Computed values

- WMn2B4 [Immm]: r²SCAN number of electrons in occupied 5d states per W atom 4.9, W 5d-band center vs. EF (occupied states) -5.15 eV, number of electrons in occupied 3d states per Mn atom 5.8, Mn 3d-band center vs. EF (occupied states) -2.88 eV, number of electrons in occupied 2p states per B atom 2.6, B 2p-band center vs. EF (occupied states) -6.30 eV
- CaPb23O24 [Amm2, no. 38]: HSE06+D3 net magnetic moment μ 0.0 μB/atom
- Y5In3 [P63/mcm, no. 193], (10-11) facet, terminated by Y over In: r²SCAN E_vac − EF 3.1 eV
- CuGaTeSe [R3m, no. 160]: HSE06 + SOC intrinsic carrier conc. (T = 300 K) 1.1e+20 cm^-3, intrinsic carrier conc. (T = 600 K) 1.9e+20 cm^-3, intrinsic carrier conc. (T = 900 K) 3e+20 cm^-3
- Ba2PtIn3 [Cm, no. 8]: PBEsol volume per atom 29 Å^3/atom
- Pt7Si [Fm-3m]: PET-OMAD-S (machine-learned potential) volume per atom 15 Å^3/atom
- monoclinic TiS3(001)/rhombohedral AlF3(11-20) interface: r²SCAN+rVV10 with HSE06 band edges valence band offset ΔEv (positive if lower in AlF3) 7.93 eV, conduction band offset ΔEc (positive if lower in AlF3) -1.73 eV
- PbCaS2 [R-3m, no. 166]: PBEsol lowest Γ-point phonon frequency excluding acoustic modes (imaginary reported as negative) 76.37 cm-1, mean high-frequency relative permittivity 7.727, direction-averaged n(0) 2.780
- Mg8Pt6Sb [R-3, no. 148]: r²SCAN hyperbolic bandwidth 0.00 eV, average interband dielectric loss factor ε″ over the 800–2500 nm band 43
- cotunnite HfO2 [Pnma]: r²SCAN principal component of the electric field gradient at the hafnium site -16.6 ×10²¹ V/m², electric field gradient asymmetry η at the hafnium nucleus 0.12, Hf quadrupolar coupling constant CQ (absolute value) 1349 MHz, Hf NQR frequency ν_NQR (highest line) 289 MHz
- Ba2Pt6GaP [R-3m, no. 166]: r²SCAN ħω_p (intraband, unscreened) 2.15 eV, minimum unscreened plasma energy over polarizations 1.18 eV, energy of the lowest plasmon mode 11.36 eV, solar energy absorption of an opaque layer 48 %, visible light transmission (VLT) through a 10 nm film 25 %, hyperbolic bandwidth 0.00 eV
- SbAs3Se6 [P21/m, no. 11]: r²SCAN+rVV10 hole effective mass along b 0.35 mₑ, mh at 5° to [100] 0.70 mₑ, hole effective mass at 5° from the normal to the ab plane 7.0 mₑ
- W2Al, (11-20)-oriented film, thickness ≈ 13 Å, indexed as {110} in the underlying cubic cell, Pt substituted for the outermost Al: LDA E_vac − EF 5.3 eV
- KMo6S8 [R-3, no. 148]: HSE06 maximum absolute site-projected moment within Mo spheres 0.27 μB
- Si3C [P-4m2], +1.6% biaxial strain in the (001) plane: PBEsol (remark: doubtful) intrinsic resistivity at 300 K 53 μΩ·cm
- K2TiSe3 [C2/c]: r²SCAN+rVV10 Ti quadrupolar coupling constant CQ (absolute value) 6.36 MHz, Ti NQR frequency ν_NQR (highest line) 1.28 MHz
- CaLaCuGaO5 [Cm, no. 8]: r²SCAN AFM ordering temperature (TN) 252 K, mean-field ordering temperature 455 K, paramagnetic Curie–Weiss temperature -244 K, magnon bandwidth W 487 meV, maximum magnon propagation speed 170 km s⁻¹, minimum spin-wave velocity 17 km s⁻¹
- Sc5Ir3 [P-1], Hf substituting for Sc (site 2 of 3), 1 in 20: r²SCAN electronic density of states near the Fermi level (within about 0.4 eV) 0.694 states/eV per atom
- Rh2O3(II): r²SCAN average vibrational frequency of the rhodium atoms 249 cm-1, average vibrational frequency of the oxygen atoms 526 cm-1
- MnIr2 [Pnma, no. 62]: r²SCAN Mn-site μ_spin magnitude (incl. SOC) 3.38 μB, Ir-site μ_spin magnitude (incl. SOC) 0.14 μB
- Tl4SeClF [P21/m, no. 11]: r²SCAN+rVV10 energy above hull (E_hull) 59 meV per atom, cohesive energy 3.06 eV per atom, D_calc 7.97 g cm⁻³, spin-orbit-corrected formation energy per atom -0.936 eV per atom
- YTiInAl [P4mm, no. 99]: HSE06 (remark: not the ground state) lowest Γ-point phonon frequency excluding acoustic modes (imaginary reported as negative) 116.7 cm-1
- Cu2MoSe4 [P-42m, no. 111], samarium replacing copper, at the allowed chemical potentials that minimize its formation energy: r²SCAN+rVV10 with HSE06 band edges (remark: further charges may be stable) formation energy ΔEf with the Fermi level at the center of the bandgap 3.18 eV
- MgMn6As4 [P-6m2, no. 187]: r²SCAN calculated band-gap energy 0.0 eV